Computed values

1. NdFeNi₄ in P6̄m2, hexagonal: PBEsol cell volume (Z = 1) 80.54 Å³
2. LiAg₂H₆ in P321, trigonal: PBEsol cell volume (Z = 1) 80.00 Å³
3. Sc3AlN4 in Pm-3m: PET-OMAD-S (machine-learned potential) cell volume 84.43 Å³, number of formula units Z 1
4. CoGa2Al6 in P-62m: r2SCAN cell volume 140.8 Å³, number of atoms in the cell 9
5. SrCaAu₂Al₂ in P3̄m1, trigonal: OFR2 cell volume 138.5 Å³, number of formula units Z 1
6. Hf₂TiN in Cmmm, orthorhombic: PBEsol cell volume (8 atoms) 128.2 Å³
7. Nb2Ir2SiGe in P-6m2: r²SCAN+SOC cell volume 90.65 Å³, number of atoms in the cell 6, volume per atom 15.11 Å³
8. ordered Sn₀.₄Si₀.₅Ge₀.₁ in Imm2, orthorhombic: PBEsol cell volume 512.5 Å³, number of atoms in the cell 20, volume per atom 25.63 Å³